r²SCAN+rVV10 with HSE06 band edges predicts that a BiFeO3(11-20) [R3c]/ZnS(110) [F-43m] heterostructure has a ΔE_v (BiFeO3 relative to ZnS) of -0.87 eV and a ΔE_c (BiFeO3 relative to ZnS) of -0.89 eV. r²SCAN+rVV10 with HSE06 band edges predicts that a CuInS2(110) [I-42d]/InGaP2(100) [P-4m2] [zincblende (110)] heterostructure (remark: not checked against measurements) has a ΔE_v (CuInS2 relative to InGaP2) of -0.11 eV and a ΔE_c (CuInS2 relative to InGaP2) of -0.70 eV. r²SCAN+rVV10 with HSE06 band edges gives a GeO2(100) [P4_2/mnm]/PbBrF(001) [P4/nmm] heterostructure a ΔE_v (GeO2 relative to PbBrF) of -1.68 eV and a ΔE_c (GeO2 relative to PbBrF) of -1.20 eV. r²SCAN+rVV10 with HSE06 band edges predicts that a Ba3W2O9(11-23) [R-3c]/ZnS(110) [F-43m] heterostructure has a ΔE_v (Ba3W2O9 relative to ZnS) of -2.14 eV and a ΔE_c (Ba3W2O9 relative to ZnS) of -0.62 eV. r²SCAN+rVV10 with HSE06 band edges gives a Si(110) [Fd-3m]/BeTe(110) [F-43m] heterostructure a ΔE_v (Si relative to BeTe) of 0.25 eV and a ΔE_c (Si relative to BeTe) of -1.02 eV. r²SCAN+rVV10 with HSE06 band edges predicts that a SrF2(111) [Fm-3m]/Rb2PbCl6(111) [Fm-3m] heterostructure has a ΔE_v (SrF2 relative to Rb2PbCl6) of -1.32 eV and a ΔE_c (SrF2 relative to Rb2PbCl6) of 5.47 eV. r²SCAN+rVV10 with HSE06 band edges gives an Ag2GeS3(100) [Cmc2_1]/BeTe(110) [F-43m] heterostructure a ΔE_v (Ag2GeS3 relative to BeTe) of -1.09 eV and a ΔE_c (Ag2GeS3 relative to BeTe) of -1.86 eV. r²SCAN+rVV10 with HSE06 band edges predicts that P42/mnm SnO2(100) on R-3c FeBO3(10-11) has a ΔE_v (SnO2 relative to FeBO3) of -0.487 eV and a ΔE_c (SnO2 relative to FeBO3) of -1.37 eV.